{"formula": "B6 Re1 W2", "sg": "Cmcm", "case": "spin-unpolarized", "xc": "DFT (PBE)", "bulk modulus [GPa]": 320}
{"formula": "Sr3CoPdO5", "sg": "C2221", "xc": "r2SCAN+U", "calculated density [g/cm³]": 5.40, "ΔE vs. competing phases [meV/atom]": 110}
{"formula": "LiPo", "sg": "Fm-3m", "xc": "r2SCAN+rVV10", "ΔE_f [eV per atom]": -0.47}
{"formula": "K2P3", "sg": "Fmmm", "xc": "LAK", "mean atomic volume [Å³/atom]": 28.6}